We ran PET-OMAD-S (machine-learned potential) on BeAg2SnSe4 [I-42m] and found that its conventional cell volume is 380.3 Å³, its number of atoms in the cell is 16 and its volume per atom is 23.77 Å³. We ran r²SCAN on spinel magnesium indium oxide and found that its cell volume V (56 atoms) is 715.1 Å³.